Calculated properties

- TaMoSi2C4 in P3m1: DFT-r2SCAN mean atomic volume 11.8 Å³/atom
- LaAg2Sn2(1 0 0) surface in I4/mmm, film thickness 6.8 Å: r²SCAN+SOC surface formation energy 1.06 J m-2